Pd3Sc2Te3 (Imm2) | r2SCAN+rVV10 | conventional cell volume: 373.3 Å³ | number of atoms in the cell: 16 | volume per atom: 23.33 Å³